First-principles data

We ran DFT-r2SCAN on AlAgSiO4 in R3c and found that its self-trapping energy E_ST for electrons is 1.03 eV, its energy of the self-trapped electron level below the conduction band edge is 2.81 eV and its E_CBM − E_level for an electron self-trapped on silver is 2.81 eV.
When TaCeBaKO6 in F-43m is calculated with DFT-r2SCAN, the self-trapping energy E_ST for electrons is 0.80 eV, the energy of the self-trapped electron level below the conduction band edge is 1.43 eV and the small electron polaron binding energy on a metal or metalloid site is 0.80 eV.